Simulation summary

r²SCAN predicts that orthorhombic Ga8Y3Zn3 [Immm, orthorhombic] has an avg. Bader vol. (Y) of 16.3 Å3, an avg. Bader vol. (Zn) of 16.6 Å3 and an avg. Bader vol. (Ga) of 19.5 Å3.
GGA-PBEsol predicts that half-Heusler PtSbSc has a computed E_g (direct) of 0.87 eV.
HSE predicts that Pb2HgO2Cl2 [C2/m] has an ion-clamped dielectric constant of 4.72, a refractive index n of 2.17, a double refraction of 0.058, a sub-bandgap reflectance of 0.137 and a high-frequency polarizability α_∞ of 19.9 Å³ per formula unit.
WC gives Np [P4/nmm] (+3.6% biaxial strain in the (001) plane) a computed electronic band gap of 0.0 eV. In experiments on unstrained Np (β, P4/nmm), the band gap is 0 eV (metallic, no gap).
r²SCAN+rVV10 with HSE06 band edges gives substitutional tantalum on the zirconium site in CdI2-type zirconium diselenide a zero-phonon line for hole capture in charge state 0 of 0.71 eV, a d_FC (hole capture, initial charge state 0) of 0.14 eV, a PL peak position for radiative hole capture by the 0 charge state of 0.57 eV and an emission bandwidth at 300 K for hole capture by a center of charge 0 of 0.20 eV.
r²SCAN+DMFT at 600 K with a fixed double counting predicts that Ti4Fe3Rh4Sn4 [P-43m] (double counting: fixed, bands: r2scan, kelvin: 600) has a relative DMFT spectral weight of the magnetic ions at the poorer gap edge (taken as 0 for no gap or a gap set by a wide band) of 0.00 %.
r²SCAN+SOC gives holes in monoclinic Ca5S4Se [C2/m, monoclinic] a Seebeck coefficient S at T = 300 K and doping concentration 1e+18 cm⁻³ of 477 uV/K, a Seebeck coefficient S at T = 300 K and doping concentration 1e+19 cm⁻³ of 287 uV/K, a Seebeck coefficient S at T = 300 K and doping concentration 1e+20 cm⁻³ of 134 uV/K and a Seebeck coefficient S at T = 300 K and doping concentration 1e+21 cm⁻³ of 51 uV/K.
HSE gives monoclinic NSn2Zn [C2/m, monoclinic] a computed electronic band gap of 0.0 eV.